DFT results

compound, symmetry, method, result
Zn3HgSe2Te2, R3m, HSE06, ΔE_f -0.58 eV atom⁻¹
CuAl2-type NiTa2, -, r2SCAN, electric field gradient V_zz at Ta -8.99 ×10²¹ V/m²; Ta quadrupolar asymmetry parameter η_Q 0.78; magnitude of the Ta quadrupole coupling constant 689 MHz; highest NQR transition frequency for Ta 138 MHz; electric field gradient V_zz at Ni 3.09 ×10²¹ V/m²; Ni quadrupolar asymmetry parameter η_Q 0.00